Formula	Symmetry	Method	Result
Ge2In2Te5	P-3m1	r²SCAN+rVV10	unit cell volume (Z = 1) 263.5 Å³; volume per atom 29.28 Å³
WNbMo4	P-3m1	PBEsol	volume of the conventional unit cell (6 atoms) 94.26 Å³
BaCaCu intermetallic	Cmcm	r2SCAN	cell volume V 438.0 Å³; number of atoms in the cell 12
copper aluminate	I4₁/amd	r2SCAN	volume of the conventional unit cell (28 atoms) 261.2 Å³; volume per atom 9.330 Å³
KAuMoO₄ (potassium gold molybdenum oxide)	C2/c	r²SCAN+rVV10	unit cell volume (Z = 4) 513.0 Å³
LiCu₃Tc₂O₆ (lithium copper technetium oxide)	C2/m	r2SCAN	unit cell volume (Z = 2) 273.8 Å³; volume per atom 11.41 Å³
RhAgNiAl₅ intermetallic	P3m1	HSE06	volume of the conventional unit cell (8 atoms) 121.3 Å³
Be2AlCN	P3m1	r2SCAN	unit cell volume (Z = 1) 37.35 Å³; volume per atom 7.470 Å³